## rhombohedral BeCd6S3Te4 (R3m)
PET-MAD-S 1.6 (machine-learned potential) results
unit-cell volume (hexagonal axes): 1215 Å³
number of atoms in the cell: 42

## CdI2-type Br2Fe
rev-vdW-DF2 results
unit-cell volume: 72.64 Å³
number of atoms in the cell: 3

## monoclinic AsAuCu2SSe3 (Cm)
PBE results
unit-cell volume (16 atoms): 363.7 Å³
volume per atom: 22.73 Å³

## BaCaF2 (R-3m)
SevenNet-l3i5+D3(BJ) (machine-learned potential) results
unit-cell volume (hexagonal axes): 302.2 Å³
number of atoms in the cell: 12

## cubic AcCuO3 (Pm-3m)
r²SCAN results
unit-cell volume: 59.95 Å³
number of formula units Z: 1

## Li4AuInSn2 (R-3m)
PBE results
unit-cell volume (hexagonal axes, 24 atoms): 441.3 Å³

## B3AlP2As2 (R3m)
PET-MAD-S 1.6 (machine-learned potential) results
unit-cell volume (hexagonal axes): 348.9 Å³
number of formula units Z: 3

## triclinic I4NNbOW (P1)
r2SCAN+D4 results
unit-cell volume: 218.3 Å³
number of formula units Z: 1

## cubic Hf3Pd (Pm-3n)
r²SCAN results
unit-cell volume (Z = 2): 157.1 Å³

## orthorhombic ordered Si0.375Ge0.625 (Pmm2)
PBEsol results
unit-cell volume (8 atoms): 173.0 Å³

## tetragonal GePd5Sn (P4/mmm)
PBEsol results
unit-cell volume (Z = 1): 110.5 Å³

## hexagonal AuScSn (P63mc)
r²SCAN results
unit-cell volume (6 atoms): 128.8 Å³
volume per atom: 21.47 Å³